DFT results

Within r²SCAN, Hf2Hg in I4/mmm is found to have a bulk elastic modulus of 123 GPa.
R32 Ni3Se2(10-11) on R-3m Sb2Te2Se(0001) was studied in r²SCAN+rVV10, where its shortest distance across the interface equals 2.66 angstrom and its interface dipole Δ equals 0.22 eV.
the calcium platinum rhodium oxide Ca2PtRhO6 in C2/m, monoclinic (T/K = 300) was studied in r²SCAN, where its median phonon MFP for thermal transport equals 38 nm, its v_median of heat-carrying phonons equals 3.3 km s⁻¹ and its median phonon lifetime (heat-carrying modes) equals 12 ps.
The (001) surface of NpPt in Cmcm (ending in NpPt over NpPt) was studied in r²SCAN, where its sphere-integrated magnetisation of the outermost neptunium atoms equals 3.76 Bohr magnetons.
Ca1 Cd2 Mg28 O32 Zn1 in I4/mmm, tetragonal was studied in r²SCANh, where its calculated E_g equals 4.7 eV.
Within r²SCAN+U, Bi1 Mn1 O6 Te1 in P21/c, monoclinic is found to have a shortest Mn–O bond length of 1.90 angstrom, a shortest Te–O bond length of 1.91 angstrom and a shortest Bi–O bond length of 2.24 angstrom.
Within r²SCAN, the Mg-Ti-Rh compound MgTi5Rh6 in Immm, orthorhombic is found to have a DOS at E_F of 1.00 per eV per atom.
Within r²SCAN, Mg8Rh2Zn in C2/m is found to have a volume-normalised absorption cross-section of a small spherical particle in water over 400–700 nm of 15 μm²/μm³ and a volume-normalised absorption cross-section of a small spherical particle in water over 700–1350 nm of 4.3 μm²/μm³.
Within r²SCAN+rVV10 with HSE06 band edges, R-3m PdCoO2(0001) on R-3c Cr2O3(0001) (remark: this method failed a lab check: a barrier's change between two metals on one substrate) is found to have a Schottky barrier to the conduction band of 1.76 eV and a Schottky barrier to the valence band of 2.79 eV.
Within r²SCAN, Ti8C4N in R-3m is found to have a formation energy from the elements of -1.0 eV per atom.
The (110) surface of scandium niobium nitride Sc2NbN3 in I4/mmm, tetragonal was studied in r²SCAN (remark: on (110), N next to Nb, H to N and Nb), where its r2SCAN activation energy for dissociation of adsorbed NH3 equals 0.60 eV and its transition-state (TS) energy for NH3 splitting at the r2SCAN level equals -0.116 eV.
the tantalum aluminum germanide TaAlGe in Fdd2, orthorhombic was studied in r²SCAN, where its unscreened intraband plasma energy equals 4.37 eV, its minimum Drude plasma frequency over polarization directions equals 4.32 eV, its lowest plasmon frequency equals 19.10 eV, its solar absorptivity of the opaque material equals 51 %, its light transmittance τ_v of a 10 nm layer equals 25 % and its width of the photon-energy range with hyperbolic dispersion equals 0.00 eV.